ScAgF4 (space group P4/mmm) | HSE06 hybrid DFT | calculated smallest direct gap: 4.793 eV | median optical excitation energy: 12.15 eV